Simulation summary

* NaHF2 [I4/mcm], electrons: HSE06 with spin–orbit coupling Seebeck coefficient α for a doping density of 1e+18/cm³ at 600 K -509 uV/K, Seebeck coefficient α for a doping density of 1e+19/cm³ at 600 K -313 uV/K, Seebeck coefficient α for a doping density of 1e+20/cm³ at 600 K -135 uV/K
* C8H14 [#14]: r2SCAN+rVV10 shifted to the HSE06 gap refractive index n (λ → ∞) 1.62, optical dielectric constant 2.61, refractive index n (λ = 589 nm) 1.64, long-wavelength birefringence 0.110, birefringence (λ = 589 nm) 0.126, Abbe no. 42